compound & symmetry & functional & volume of the conventional unit cell [Å³] & number of formula units Z & volume per atom [Å³] \\
\hline
triclinic NaCo2(SO3)2(OH)·H2O & P-1, No. 2 & r2SCAN+U+rVV10 & 348.5 & 2 & 10.89 \\